r2SCAN+U run on CaV2O4 in No. 2 finished: magnetic moment per formula unit = 0.00 μB
r²SCAN run on Li4Mg3O5 in No. 166 finished: total spin moment = 0.00 μB per formula unit